First-principles data

Q: What does r²SCAN with HSE06 band edges give for an oxygen vacancy in HfZrO4 (#2) (lattice site 2i, frac. coords [0.43, 0.17, 0.34]) (remark: further charges may be stable)?
A: The emission FWHM at 300 K for hole capture in charge state +1 is 0.64 eV.